First-principles data

Calculations on Cs2PoBr2Cl4 (No. 139) with r²SCAN+rVV10 yield an electron band mass of 0.57 m_0.

With GW (G₀W₀@r²SCAN), we obtain for ordered Sn0.2Si0.8 (No. 12) a calculated band gap of 0.7 eV.

Calculations on CaAs2P (P-1) with r2SCAN yield a bulk modulus B0 of 46 GPa.

With r2SCAN, we obtain for a-Si76C24 (density 2.525 g/cm³) (remark: a learned potential made the glass) an εs of 17.963.

With r²SCAN+rVV10, we obtain for GaKCl4 (No. 52) a potassium electric field gradient (Vzz) of 0.44 ×10²¹ V/m², an EFG asymmetry parameter η at the K site of 0.86, a modulus of the potassium nuclear quadrupole coupling e²Qq/h of 0.647 MHz, a highest K NQR frequency of 0.361 MHz, a gallium electric field gradient (Vzz) of -1.40 ×10²¹ V/m² and an EFG asymmetry parameter η at the Ga site of 0.50.

With r²SCAN+rVV10, we obtain for Ca3Se2S (No. 164) a selenium electric field gradient (Vzz) of 1.02 ×10²¹ V/m², an EFG asymmetry parameter η at the Se site of 0.00, a sulfur electric field gradient (Vzz) of -0.87 ×10²¹ V/m², an EFG asymmetry parameter η at the S site of 0.00, a modulus of the sulfur nuclear quadrupole coupling e²Qq/h of 1.46 MHz and a highest S NQR frequency of 0.731 MHz.

Calculations on Ni3In2Au (P6/mmm) with AM05 yield a volume of 16 Å³/atom.

Calculations on Rb2Mn2(SO4)3 (P213) with r²SCAN+U yield a bulk modulus B0 of 50 GPa.

Calculations on InAgCu3 (No. 12) with r2SCAN yield a density of states at the Fermi level of 0.27 per eV per atom.

With r²SCAN+rVV10 shifted to the HSE06 gap, we obtain for YNd2K3Se6 (No. 12) (remark: 4f levels left out) a direct optical absorption onset E_onset at 1 μm⁻¹ of 3.33 eV, a calculated offset of the absorption onset above the band gap of 0.66 eV, a direct optical absorption onset E_onset at 10 μm⁻¹ of 3.45 eV, a direct absorption coefficient at 589 nm of 0.00 per μm and a limiting efficiency of a 0.5-micrometre-thick solar cell based on the direct absorption spectrum of 1.7 %.

With r2SCAN, we obtain for MgSrBaTeO6 (No. 216) a mean atoms-in-molecules (AIM) charge on Ba of 1.58 e, a mean atoms-in-molecules (AIM) charge on Sr of 1.65 e, a mean atoms-in-molecules (AIM) charge on Mg of 1.78 e, a mean atoms-in-molecules (AIM) charge on Te of 3.44 e and a mean atoms-in-molecules (AIM) charge on O of -1.41 e.

With r²SCAN+U, we obtain for V4MgO9 (No. 85) an E above hull of 57 meV per atom and a crystal density of 3.84 g/cm³.